DFT results

Compound	Symmetry	System	Functional	Remark	Result	experiment
LiMoO2	P-1	-	HSE06	-	magnetic moment 0.00 μB per atom	-
BiNbO4	P-1	O vacancy, site 2i at 0.46 0.17 0.86, in the growth that favours it most	r2SCAN with HSE06 band edges	-	formation energy with Fermi level in mid gap 0.29 eV	-
Ta2W2Mo2C3N3	Imm2, No. 44	-	r2SCAN	-	shear modulus 275 GPa; Young's modulus 663 GPa	-
Mn2Al9	P21/c	double counting: fixed, bands: pbesol, kelvin: 600	PBEsol+DMFT at 600 K with a fixed double counting, paramagnetic	-	paramagnet's gap by DMFT 0.0 eV; mass enhancement by DMFT 1.32; electronic heat capacity coefficient γ by DMFT, per formula unit 17.7 mJ/(mol K²); paramagnet's largest lasting local moment along one axis by DMFT 0.46 μB; largest instantaneous local moment along one axis by DMFT 1.97 μB	-
HT-LiCoO2	-	at 300 K	r2SCAN+U	-	median speed (heat carriers along the worst direction) 3.4 km/s; median lifetime (heat carriers along the worst direction) 13 ps	-
YMn3(BO3)4	R3	-	r2SCAN+U	-	highest phonon frequency 1425 cm-1; highest longitudinal phonon frequency at gamma 1421 cm-1; mean phonon frequency 528 cm-1; Debye temperature of the mean phonon frequency 1014 K; widest phonon gap 201 cm-1; zero point energy 98.3 meV/atom	-
K2SbF5	Cmcm	(130) surface, ending in 2 F over KSb, from the bulk band edges	r2SCAN	-	surface ionization energy 6.34 eV	-
Bi2MgO4	C2/m, No. 12	Mg interstitial (Mg_i), in the growth that favours it most	r2SCAN with HSE06 band edges	further charges may be stable	formation energy with Fermi level in mid gap 1.88 eV	-
Cs3KLi2P2	Pm	+1.12% shear strain between [001] and [010]	PBEsol	-	lowest optical phonon at the zone centre (negative if imaginary) 39.76 cm⁻¹	-
BaTi4O9	Pmmn, No. 59	-	PBE0	-	static dielectric constant 46.2	static permittivity 38 (ceramic, at 4.0 GHz)
Zn3Ga7	C2/m, No. 12	-	r2SCAN	-	permittivity at 633 nm (ε1) -41; permittivity at 633 nm (ε2) 23	-
NiCu2Au4	I4/mmm	-	r2SCAN	-	resistivity times mean free path along worst axis 12.2 ×10⁻¹⁶ Ω m²	-
Cs2SiAs2	Ibam	-	r2SCAN+rVV10 and r2SCAN	-	electron Frohlich coupling 1.91; electron polaron binding 32 meV; electron polaron mass 1.1 m_e; hole Frohlich coupling 2.00; hole polaron binding 33 meV; hole polaron mass 1.1 m_e	-
La6PSb5	C2/m, No. 12	(010) facet, 20.3 Å film	r2SCAN	-	mean distance to the nearest neighbour 3.148 Å; distance between the film's outermost nuclei 18.47 Å; shortest distance between two atoms 2.930 Å	-
MnSnTeO6	P321, No. 150	at 600 K	r2SCAN+U	-	cubic forces at classical thermal displacements percent of harmonic 19; four phonon percent of heat carrying phonons scattering 6; tunnelling percent of conductivity 14	-
BaSrCaMoO6	F-43m, No. 216	-	r2SCAN	-	calculated band gap 2.48 eV	-